DFT results

| Crystal | Space group | Theory | Unit-cell volume (Z = 2) [Å³] | Volume per atom [Å³] |
|---|---|---|---|---|
| ScBeB | P63/mmc | r2SCAN meta-GGA | 69.72 | 11.62 |